r²SCAN predicts that rhombohedral Ru₄Ba₇O₁₅Cl₂ in R3̄m, #166 has an elastic tensor component C11 of 133 GPa, an elastic tensor component C12 of 46.3 GPa, an elastic tensor component C13 of 37.8 GPa, an elastic tensor component C33 of 114 GPa, an elastic tensor component C44 of 15.7 GPa and an elastic tensor component C14 of 2.0 GPa.

r²SCAN+U gives triclinic SrV₃B₄O₁₂ in P1, #1 an elastic tensor component C45 of 18.5 GPa, an elastic tensor component C46 of 0.6 GPa and an elastic tensor component C56 of -6.2 GPa.

r²SCAN gives rhombohedral SnPd₆Ba₂As in R3̄m, #166 an elastic tensor component C11 of 129 GPa, an elastic tensor component C12 of 64.2 GPa, an elastic tensor component C13 of 69.2 GPa, an elastic tensor component C33 of 105 GPa, an elastic tensor component C44 of 15.9 GPa and an elastic tensor component C14 of -9.0 GPa.

r²SCAN+rVV10 predicts that C14H12N2O4Pb in P-1 has an elastic tensor component C45 of -0.1 GPa, an elastic tensor component C46 of -0.1 GPa and an elastic tensor component C56 of -0.5 GPa.

r²SCAN+U+rVV10 gives cubic NiRb₂Cl₆ in Fm3̄m, #225 an elastic tensor component C11 of 29.7 GPa, an elastic tensor component C12 of 14.6 GPa and an elastic tensor component C44 of 13.8 GPa.

r²SCAN+U and HSE06 gives orthorhombic FeOF in Pmn2₁, #31 an elastic tensor component C44 of 107 GPa, an elastic tensor component C55 of 69.8 GPa and an elastic tensor component C66 of 60.1 GPa.

r²SCAN predicts that Ca4MgIn5 in P4/mmm has an elastic tensor component C11 of 48.4 GPa, an elastic tensor component C12 of 30.7 GPa, an elastic tensor component C13 of 36.5 GPa, an elastic tensor component C33 of 50.6 GPa, an elastic tensor component C44 of 37.0 GPa and an elastic tensor component C66 of 33.3 GPa.

r²SCAN predicts that tetragonal Bi₂Ni₂ZrMg in I4̄2d, #122 has an elastic tensor component C11 of 184 GPa, an elastic tensor component C12 of 57.1 GPa, an elastic tensor component C13 of 54.3 GPa, an elastic tensor component C33 of 181 GPa, an elastic tensor component C44 of 54.7 GPa and an elastic tensor component C66 of 50.6 GPa.

r²SCAN+U predicts that monoclinic Sr₂NiP₂O₈ in P2₁/c, #14 has an elastic tensor component C46 of 8.0 GPa.

r²SCAN predicts that monoclinic CoSbP in P2₁/c, #14 has an elastic tensor component C44 of 95.5 GPa, an elastic tensor component C55 of 85.0 GPa, an elastic tensor component C66 of 122 GPa, an elastic tensor component C15 of 16.2 GPa, an elastic tensor component C25 of -15.8 GPa and an elastic tensor component C35 of -37.8 GPa.

r²SCAN+rVV10 predicts that monoclinic ThCsS₂F in P2₁/m, #11 has an elastic tensor component C11 of 32.6 GPa, an elastic tensor component C12 of 19.7 GPa, an elastic tensor component C13 of 19.8 GPa, an elastic tensor component C22 of 84.5 GPa, an elastic tensor component C23 of 21.4 GPa and an elastic tensor component C33 of 34.1 GPa.

r²SCAN+U predicts that triclinic Ni₂Mn₃VP₆O₂₄ in P1, #1 has an elastic tensor component C11 of 234 GPa, an elastic tensor component C12 of 106 GPa, an elastic tensor component C13 of 107 GPa, an elastic tensor component C22 of 216 GPa, an elastic tensor component C23 of 107 GPa and an elastic tensor component C33 of 233 GPa.

r²SCAN+U gives InCr2VO6 in R3 an elastic tensor component C15 of 5.4 GPa.

r²SCAN predicts that Ti3Ta2Co2 in C2/m has an elastic tensor component C46 of -0.8 GPa.

r²SCAN gives WMo3 in Cmcm an elastic tensor component C11 of 511 GPa, an elastic tensor component C12 of 173 GPa, an elastic tensor component C13 of 172 GPa, an elastic tensor component C22 of 460 GPa, an elastic tensor component C23 of 223 GPa and an elastic tensor component C33 of 457 GPa.

r²SCAN gives monoclinic Gd₂BaSi₃O₁₀ in P2₁/m, #11 an elastic tensor component C46 of 19.8 GPa.

r²SCAN gives tetragonal Pt₅Pd₄Mo in P4/mmm, #123 an elastic tensor component C11 of 376 GPa, an elastic tensor component C12 of 139 GPa, an elastic tensor component C13 of 198 GPa, an elastic tensor component C33 of 303 GPa, an elastic tensor component C44 of 83.0 GPa and an elastic tensor component C66 of 51.7 GPa.

r²SCAN+rVV10 predicts that orthorhombic MoO₃ has an elastic tensor component C44 of 70.4 GPa, an elastic tensor component C55 of 42.1 GPa and an elastic tensor component C66 of 46.2 GPa.

r²SCAN predicts that hexagonal MnTiB in P6̄2m, #189 has an elastic tensor component C11 of 422 GPa, an elastic tensor component C12 of 85.7 GPa, an elastic tensor component C13 of 106 GPa, an elastic tensor component C33 of 317 GPa and an elastic tensor component C44 of 179 GPa.

r²SCAN predicts that orthorhombic ordered Cd₀.₅Zn₀.₅S in Pmc2₁, #26 has an elastic tensor component C11 of 99.0 GPa, an elastic tensor component C12 of 53.8 GPa, an elastic tensor component C13 of 43.9 GPa, an elastic tensor component C22 of 105 GPa, an elastic tensor component C23 of 48.8 GPa and an elastic tensor component C33 of 120 GPa.

r²SCAN gives CaAl4S7 in Pmn21 an elastic tensor component C44 of 12.8 GPa, an elastic tensor component C55 of 15.1 GPa and an elastic tensor component C66 of 17.3 GPa.

r²SCAN+rVV10 predicts that tetragonal CdTl₄I₆ in P4/mnc, #128 has an elastic tensor component C11 of 28.5 GPa, an elastic tensor component C12 of 12.8 GPa, an elastic tensor component C13 of 15.0 GPa, an elastic tensor component C33 of 30.8 GPa, an elastic tensor component C44 of 12.8 GPa and an elastic tensor component C66 of 13.0 GPa.

r²SCAN predicts that ZrTiTe in Pnma has an elastic tensor component C11 of 201 GPa, an elastic tensor component C12 of 111 GPa, an elastic tensor component C13 of 68.5 GPa, an elastic tensor component C22 of 178 GPa, an elastic tensor component C23 of 85.5 GPa and an elastic tensor component C33 of 213 GPa.

r²SCAN gives hexagonal Rh₆YP₄ in P6̄, #174 an elastic tensor component C11 of 330 GPa, an elastic tensor component C12 of 131 GPa, an elastic tensor component C13 of 137 GPa, an elastic tensor component C33 of 241 GPa and an elastic tensor component C44 of 0.0 GPa.

r²SCAN predicts that triclinic FeBiOTe₂ in P1, #1 has an elastic tensor component C45 of 2.3 GPa, an elastic tensor component C46 of -2.5 GPa and an elastic tensor component C56 of -0.5 GPa.

r²SCAN predicts that monoclinic HfAg₂F₇ in C2/c, #15 has an elastic tensor component C44 of 0.2 GPa, an elastic tensor component C55 of 28.3 GPa, an elastic tensor component C66 of 25.9 GPa, an elastic tensor component C15 of -4.3 GPa, an elastic tensor component C25 of -6.3 GPa and an elastic tensor component C35 of -27.7 GPa.

r²SCAN+rVV10 predicts that monoclinic Hg₃Se₂Br₂ in C2/m, #12 has an elastic tensor component C11 of 32.7 GPa, an elastic tensor component C12 of 19.4 GPa, an elastic tensor component C13 of 21.5 GPa, an elastic tensor component C22 of 30.3 GPa, an elastic tensor component C23 of 26.2 GPa and an elastic tensor component C33 of 38.8 GPa.

r²SCAN gives tetragonal Zn₂ScCa in P4/mmm, #123 an elastic tensor component C11 of 82.7 GPa, an elastic tensor component C12 of 46.1 GPa, an elastic tensor component C13 of 33.7 GPa, an elastic tensor component C33 of 104 GPa, an elastic tensor component C44 of 43.4 GPa and an elastic tensor component C66 of 59.6 GPa.

r²SCAN+rVV10 and r²SCAN predicts that orthorhombic InScBa₂S₅ in Cmc2₁, #36 has an elastic tensor component C11 of 103 GPa, an elastic tensor component C12 of 27.2 GPa, an elastic tensor component C13 of 36.5 GPa, an elastic tensor component C22 of 65.1 GPa, an elastic tensor component C23 of 33.5 GPa and an elastic tensor component C33 of 76.6 GPa.

r²SCAN gives tetragonal SnAu₄Cu₄ in I4/m, #87 an elastic tensor component C11 of 168 GPa, an elastic tensor component C12 of 98.1 GPa, an elastic tensor component C13 of 110 GPa, an elastic tensor component C33 of 128 GPa, an elastic tensor component C44 of 17.8 GPa and an elastic tensor component C66 of 7.4 GPa.

r²SCAN gives monoclinic AlCu₂S₃ in Cc, #9 an elastic tensor component C11 of 136 GPa, an elastic tensor component C12 of 64.7 GPa, an elastic tensor component C13 of 57.6 GPa, an elastic tensor component C22 of 137 GPa, an elastic tensor component C23 of 57.6 GPa and an elastic tensor component C33 of 146 GPa.

r²SCAN+rVV10 predicts that orthorhombic BiSeBr in Pnma, #62 has an elastic tensor component C44 of 13.5 GPa, an elastic tensor component C55 of 14.2 GPa and an elastic tensor component C66 of 5.4 GPa.